InNi₂U [Fm-3m, cubic], +3.6% biaxial strain parallel to (001) | r²SCAN+rVV10 | D(E) averaged from about 0.2 eV below to about 0.2 eV above EF 1.438 states/eV per atom | mean magnitude of the group velocity on the Fermi surface 1.800 10⁵ m/s | E(ε) − E(0) 32.66 meV per atom | direction-averaged in-plane stress σip (positive for tension) 8.640 GPa
Cu₂MnPt₂ [R-3m, rhombohedral], using the Pt₂Cu₂Al cell parameters | r²SCAN | D(E) averaged from about 0.2 eV below to about 0.2 eV above EF 0.562 states/eV per atom | spin polarization P close to the Fermi level -25.42 % | Voigt–Reuss–Hill shear modulus 70.81 GPa | polycrystalline Young's modulus (Hill) 188.6 GPa | elastic stiffness c11 310.0 GPa | elastic stiffness c12 136.0 GPa
CaLa₂Zn [P4/mmm, tetragonal], -1.6% biaxial strain parallel to (100) | HSE06 | D(E) averaged from about 0.2 eV below to about 0.2 eV above EF 0.656 states/eV per atom | E(ε) − E(0) 2.753 meV per atom | direction-averaged in-plane stress σip (positive for tension) -0.838 GPa
BaGa₂SiZn [I-4m2, tetragonal] | r²SCAN | D(E) averaged from about 0.2 eV below to about 0.2 eV above EF 0.272 states/eV per atom | direction-averaged Drude plasma frequency 3.873 eV | in-plane Drude plasma frequency 4.395 eV | bare c-axis plasma frequency ωp,c 2.523 eV | ⟨ρλ⟩ (orientational average) 22.35 10⁻¹⁶ Ω m² | bulk resistivity × MFP, basal plane 17.73 10⁻¹⁶ Ω m²
LuNi2 [Fd-3m], on the lattice of ScNi2 | LAK | D(E) averaged from about 0.2 eV below to about 0.2 eV above EF 0.539 states/eV per atom | maximum spin magnetic moment on a single atom 0.001 μB
Ag₂CuSn₂ [I4/mmm, tetragonal] | PBEsol | D(E) averaged from about 0.2 eV below to about 0.2 eV above EF 0.334 states/eV per atom
Ge₂HgS₂Te [P-3m1, trigonal], under 4.5 GPa pressure | r²SCAN+rVV10 | D(E) averaged from about 0.2 eV below to about 0.2 eV above EF 0.172 states/eV per atom
PtS₂Se₂V [Pm, monoclinic] | rev-vdW-DF2 | D(E) averaged from about 0.2 eV below to about 0.2 eV above EF 0.371 states/eV per atom | spin polarization P close to the Fermi level 67.53 % | maximum spin magnetic moment on a single atom 1.039 μB
InBi2 [P6/mmm] | optB88-vdW | D(E) averaged from about 0.2 eV below to about 0.2 eV above EF 0.526 states/eV per atom
α-Ca, +3% [111] uniaxial strain | HSEsol | D(E) averaged from about 0.2 eV below to about 0.2 eV above EF 0.963 states/eV per atom | mean magnitude of the group velocity on the Fermi surface 5.654 10⁵ m/s
CPd₃Pu [Pm-3m, cubic] | PBEsol+SOC | D(E) averaged from about 0.2 eV below to about 0.2 eV above EF 2.090 states/eV per atom | maximum spin magnetic moment on a single atom 4.685 μB | maximum absolute m_orb over all atomic sites 3.155 μB
(001) AuO surface [C2/c, monoclinic], 10.2 Å slab | r²SCAN | D(E) averaged from about 0.2 eV below to about 0.2 eV above EF 0.700 states/eV per atom